DFT results

AgBi<sub>5</sub>Se<sub>8</sub> (F-43m, no. 216) by r2SCAN+rVV10 → E<sub>hull</sub> 69 meV/atom, cohesion energy 3.02 eV/atom, volumetric mass density 6.81 g/cm³, SOC-corrected formation energy -0.241 eV/atom
tetragonal AgAlSe<sub>2</sub>(101)/tetragonal AgLaOS(102) by r2SCAN+rVV10 with HSE06 band edges → VBM of AgAlSe<sub>2</sub> relative to AgLaOS -0.35 eV, CBM of AgAlSe<sub>2</sub> relative to AgLaOS -0.43 eV
NaBeSb (P6<sub>3</sub>/mmc, no. 194), p-type carriers by r2SCAN + SOC (remark: The undoped crystal's own electrons and holes change the coefficient by 10 μV/K or more up to 10¹⁸ per cm³ at 900 K, and the second set's often at heavier doping and lower temperature too. Those values hang on the gap, and on giving electrons and holes the same relaxation time. r2SCAN usually makes a gap too narrow. HSE06 gives these bands a gap of 1.27 eV) → highest power factor normalised by the relaxation time at 300 K 5.7 ×10¹⁰ W/(m K² s), highest power factor normalised by the relaxation time at 600 K 16 ×10¹⁰ W/(m K² s), highest power factor normalised by the relaxation time at 900 K 39 ×10¹⁰ W/(m K² s)
HfZr2Al (P4/mmm) by DFT-r2SCAN → principal component of the electric field gradient at the hafnium site -1.79 ×10²¹ V/m², EFG asymmetry parameter η at the Hf site 0.00, Hf NQCC (absolute value) 146 MHz, maximum hafnium nuclear quadrupole resonance (NQR) frequency 31.3 MHz, principal component of the electric field gradient at the zirconium site 1.31 ×10²¹ V/m², EFG asymmetry parameter η at the Zr site 0.00
CuAu-I-type MnPt(101) on β-DyH<sub>2</sub>(111) by r2SCAN+rVV10 → work of separation per unit area 2.32 J/m2, minimum distance across the interface d<sub>min</sub> 1.98 Å, Φ(MnPt) − Φ(DyH<sub>2</sub>) 1.99 eV
Ba3HfZr2O9 (P-3m1) by DFT-HSE06 → calculated energy gap 4.8 eV
La<sub>3</sub>GdO<sub>4</sub>Br<sub>4</sub> (P4mm, no. 99) by DFT-r2SCAN → La 5d PDOS per atom integrated over occupied states 1.2, barycentre of the filled part of the La 5d band referenced to the valence band edge E<sub>v</sub> -2.07 eV, La 4f PDOS per atom integrated over occupied states 0.2, barycentre of the filled part of the La 4f band referenced to the valence band edge E<sub>v</sub> -1.17 eV, Gd 5d PDOS per atom integrated over occupied states 1.2, barycentre of the filled part of the Gd 5d band referenced to the valence band edge E<sub>v</sub> -2.13 eV
Mg2SiS4 (I-42m) by DFT-HSE06 → calculated direct gap E<sub>g</sub>^dir 5.05 eV, calculated band gap with SOC 4.77 eV
ordered Mg<sub>0.25</sub>Cd<sub>0.75</sub> (Pm-3m, no. 221), lattice fixed to that of MgIn<sub>3</sub> by DFT-HSE06 → density of electronic states g(E) within roughly 0.2 eV on either side of the Fermi level 0.370 states/eV per atom, average Fermi velocity 14.12 10⁵ m/s
SrPd3O4 (Pm-3n), neutral Pd vacancy, Pd-rich by DFT-r2SCAN → formation energy of the unrelaxed defect 2.28 eV, total moment difference (final − initial) 0.0 μB
YNiIn<sub>2</sub> (Cmcm, no. 63) by DFT-r2SCAN → reflectance (λ = 450 nm) 45 %, reflectance (λ = 550 nm) 51 %, reflectance (λ = 633 nm) 53 %, reflectance (λ = 650 nm) 53 %
C12H20Ge2O2 (P21/c) by DFT-HSE06 → calculated energy gap 2.6 eV